First-principles data

CuCo2NbTi (#26) by PBEsol → volume per atom 13.2 A^3/atom
double perovskite WMnCa2O6 by r2SCAN+U → frequency of the highest phonon mode 801 cm^-1, arithmetic mean of the phonon frequencies 334 cm^-1, equivalent Debye temperature for the first phonon frequency moment 640 K, widest phononic band gap 79 cm^-1, energy of zero-point lattice vibrations 62.1 meV per atom, heat capacity per unit mass at constant volume and 298 K 0.474 J/g·K
Ti3SiO8 (#215) by r2SCAN → electronic dielectric permittivity ε_el (r2SCAN meta-GGA) 6.81
Sc3RuAu2 (P4/mmm) by r2SCAN → imaginary part of the interband dielectric function at 3 eV 9.6, imaginary part of the interband dielectric function at 5 eV 8.8
WZnN2 (#186) by r2SCAN → compression modulus 269 GPa
K4NiP2S8 (P-1) by r2SCAN+rVV10 → 3p orbital population per K atom (occupied states) 6.0, DOS-weighted average of E − E_VBM over occupied K 3p states -13.44 eV, 3d orbital population per Ni atom (occupied states) 8.7, DOS-weighted average of E − E_VBM over occupied Ni 3d states -1.10 eV, 3p orbital population per P atom (occupied states) 2.8, 3p orbital population per S atom (occupied states) 4.7
Pt4Si (#129), (1 0 0) surface, Pt4Si-terminated, with Pt4Si beneath by r2SCAN → WF 5.34 eV
RbInW2O8 (P-3m1), electrons by HSE06 + spin-orbit coupling (remark: The electrons are so heavy that they may hop rather than move in bands, which the calculation assumes) → max. power factor/τ (T = 300 K) 11 ×10¹⁰ W/(m K² s), max. power factor/τ (T = 600 K) 8.1 ×10¹⁰ W/(m K² s), max. power factor/τ (T = 900 K) 6.8 ×10¹⁰ W/(m K² s)
Ir3Co (#139) by r2SCAN → imaginary part of the interband dielectric function at 0.5 eV 82, imaginary part of the interband dielectric function at 0.75 eV 75, imaginary part of the interband dielectric function at 1 eV 59, imaginary part of the interband dielectric function at 1.25 eV 59, imaginary part of the interband dielectric function at 1.5 eV 55, imaginary part of the interband dielectric function at 2 eV 45
Pu2ICl3 (C2/m) by r2SCAN+rVV10 → magnetic moment 2.00 μ_B/atom
C18H16CdN14O2 (P-1), (2-10) surface, ending in H over H3N, from the bulk band edges by HSE06 → conduction band minimum below the vacuum level 2.39 eV
Cu2Sr2S3 (#12) by r2SCAN shifted to the HSE06 gap → refractive index n (λ → ∞) 2.38, ε_∞ 5.66, 589 nm refractive index 2.59, Δn (long-wavelength limit) 0.178, 589 nm birefringence 0.248, photon energy at which the direct absorption coefficient reaches 1 μm⁻¹ 2.38 eV